BaCuSF (space group P4/nmm); HSE06 hybrid DFT; total spin moment: 0.00 μB/formula unit
(CH4ON2)2(As4O6) (space group P42/nmc); HSE06+D3; magnetic moment per formula unit: 0.00 μB
La3AgAl (space group C2/m); r2SCAN meta-GGA; total magnetic moment per formula unit: 0.3 μB
Al<sub>4</sub>Ga<sub>2</sub>Be<sub>2</sub>O<sub>11</sub> (space group C2/c); r2SCAN meta-GGA; net moment: 0.00 μB/formula unit
Mg2Be17 (space group R-3m); r2SCAN+rVV10; total magnetic moment: 0.00 μB per formula unit
RbF<sub>3</sub> (space group P2<sub>1</sub>2<sub>1</sub>2<sub>1</sub>); r2SCAN meta-GGA; total magnetic moment: 0.00 μB/formula unit
Sn<sub>3</sub>Cr (space group I4/mmm); r2SCAN+rVV10 (remark: another spin order may be lower); magnetic moment: 4.20 μB per formula unit
AuGdO<sub>3</sub> (space group Pnma); r2SCAN meta-GGA; net moment per formula unit: 0.00 μB
Sc2VMoGa2 (space group P-4m2); DFT (PBEsol) (remark: doubtful); total magnetic moment per formula unit: 0.36 μB
SnCoMn (space group Cmcm); r2SCAN meta-GGA (remark: other calculations of this phase find no net moment); magnetic moment: 4.55 μB per formula unit
RhIrSi2 (space group P21/m); r2SCAN meta-GGA (remark: the magnetic order is undecided); net magnetisation per formula unit: 0.11 μB
shandite Sn<sub>2</sub>Ni<sub>3</sub>S<sub>2</sub>; r2SCAN meta-GGA; total magnetic moment: 0.00 μB/formula unit
TbK<sub>7</sub>Te<sub>2</sub> (space group R-3m); r2SCAN+rVV10 (remark: 4f moments left out); magnetic moment per formula unit: 0.00 μB
Al<sub>3</sub>IrZr<sub>2</sub> (space group R-3m); r2SCAN meta-GGA; magnetic moment per formula unit: 0.00 μB
CrOsCo4Al2 (space group R-3m); HSE12 (remark: another spin order may be lower); total spin moment per formula unit: 9.35 μB
half-Heusler SnCoTa (space group F-43m); r2SCAN+rVV10; total magnetic moment: 0.00 μB/formula unit